DFT results

Within DFT-r2SCAN, Al4CuIrSc2 in Amm2 is found to have an E_above_hull of 17 meV/atom, a cohesive energy (E_coh) of 4.90 eV/atom, a N(E_F) of 0.38 per eV per atom, a bare Sommerfeld coefficient of 7.20 mJ/(mol K²), a ρ_calc of 5.64 g/cm³ and a formation energy with SOC of -0.720 eV/atom.

B7CoSc3 in Cmcm was studied in DFT-r2SCAN, where its E_above_hull equals 27 meV/atom, its cohesive energy (E_coh) equals 6.24 eV/atom, its N(E_F) equals 0.34 per eV per atom, its bare Sommerfeld coefficient equals 8.8 mJ/(mol K²) and its ρ_calc equals 4.20 g/cm³.

Co2Pt3Rh in Cmmm was studied in DFT-r2SCAN, where its E_above_hull equals 11 meV/atom, its cohesive energy (E_coh) equals 5.43 eV/atom, its N(E_F) equals 0.67 per eV per atom, its bare Sommerfeld coefficient equals 9.48 mJ/(mol K²), its ρ_calc equals 16.12 g/cm³ and its formation energy with SOC equals -0.102 eV/atom.

CaEuSe2 in R-3m was studied in r2SCAN+rVV10, where its E_above_hull equals 12 meV/atom, its cohesive energy (E_coh) equals 4.84 eV/atom, its N(E_F) equals 0.18 per eV per atom, its bare Sommerfeld coefficient equals 1.72 mJ/(mol K²) and its ρ_calc equals 5.37 g/cm³.

Rb3K2BaBr6 in C2/m was studied in r2SCAN+rVV10, where its E_above_hull equals 57 meV/atom, its cohesive energy (E_coh) equals 3.20 eV/atom, its N(E_F) equals 0.30 per eV per atom, its bare Sommerfeld coefficient equals 8.4 mJ/(mol K²) and its ρ_calc equals 3.43 g/cm³.

Ce2La3N6U in C2/m was studied in DFT-r2SCAN, where its E_above_hull equals 0.0 meV/atom, its cohesive energy (E_coh) equals 6.14 eV/atom, its N(E_F) equals 0.38 per eV per atom, its bare Sommerfeld coefficient equals 10.8 mJ/(mol K²), its ρ_calc equals 8.35 g/cm³ and its formation energy with SOC equals -1.659 eV/atom.

Rb3S8TiU3 in R-3m was studied in r2SCAN+rVV10, where its E_above_hull equals 33 meV/atom, its cohesive energy (E_coh) equals 5.06 eV/atom, its N(E_F) equals 0.29 per eV per atom, its bare Sommerfeld coefficient equals 10.1 mJ/(mol K²), its ρ_calc equals 4.99 g/cm³ and its formation energy with SOC equals -1.722 eV/atom.

Within DFT-r2SCAN, Al6Cu5Rh in Cmmm is found to have an E_above_hull of 18 meV/atom, a cohesive energy (E_coh) of 4.26 eV/atom, a N(E_F) of 0.18 per eV per atom, a bare Sommerfeld coefficient of 5.0 mJ/(mol K²) and a ρ_calc of 6.23 g/cm³.

Within DFT-r2SCAN, CoCrMn2 in Fm-3m is found to have an E_above_hull of 2 meV/atom, a cohesive energy (E_coh) of 3.84 eV/atom, a N(E_F) of 0.35 per eV per atom, a bare Sommerfeld coefficient of 3.28 mJ/(mol K²) and a ρ_calc of 7.22 g/cm³.

Within r2SCAN+rVV10, CNb2SSe in P3m1 is found to have an E_above_hull of 21 meV/atom, a cohesive energy (E_coh) of 6.39 eV/atom, a N(E_F) of 0.22 per eV per atom, a bare Sommerfeld coefficient of 2.60 mJ/(mol K²) and a ρ_calc of 6.14 g/cm³.

Within DFT-r2SCAN, Au4Ba3Ga2Mg2 in P-3m1 is found to have an E_above_hull of 91 meV/atom, a cohesive energy (E_coh) of 3.23 eV/atom, a N(E_F) of 0.60 per eV per atom, a bare Sommerfeld coefficient of 15.6 mJ/(mol K²), a ρ_calc of 7.43 g/cm³ and a formation energy with SOC of -0.617 eV/atom.

Within DFT-r2SCAN, Sc3TiC2S2 in P3m1 is found to have an E_above_hull of 98 meV/atom, a cohesive energy (E_coh) of 6.22 eV/atom, a N(E_F) of 0.31 per eV per atom, a bare Sommerfeld coefficient of 5.76 mJ/(mol K²) and a ρ_calc of 3.87 g/cm³.

Within DFT-r2SCAN, BiRhSb in P21/c is found to have an E_above_hull of 29 meV/atom, a cohesive energy (E_coh) of 3.77 eV/atom, a N(E_F) of 0.13 per eV per atom, a bare Sommerfeld coefficient of 0.90 mJ/(mol K²), a ρ_calc of 10.24 g/cm³ and a formation energy with SOC of -0.314 eV/atom.

CoNb2Pd in P4/mmm was studied in DFT-r2SCAN, where its E_above_hull equals 35 meV/atom, its cohesive energy (E_coh) equals 5.62 eV/atom, its N(E_F) equals 0.67 per eV per atom, its bare Sommerfeld coefficient equals 6.28 mJ/(mol K²) and its ρ_calc equals 9.57 g/cm³.

PdRh4Y5 in P4/mmm was studied in DFT-r2SCAN, where its E_above_hull equals 7 meV/atom, its cohesive energy (E_coh) equals 5.52 eV/atom, its N(E_F) equals 0.48 per eV per atom, its bare Sommerfeld coefficient equals 11.3 mJ/(mol K²) and its ρ_calc equals 7.90 g/cm³.

Within DFT-r2SCAN, AlFeNb in P-62m is found to have an E_above_hull of 124 meV/atom, a cohesive energy (E_coh) of 5.08 eV/atom, a N(E_F) of 0.34 per eV per atom, a bare Sommerfeld coefficient of 2.37 mJ/(mol K²) and a ρ_calc of 6.65 g/cm³.